HfCo2Si2 in I4/mmm, +2.4% shear strain between [100] and [001] by PBEsol+DMFT → electronic heat capacity coefficient γ 7.620 mJ/(mol K²)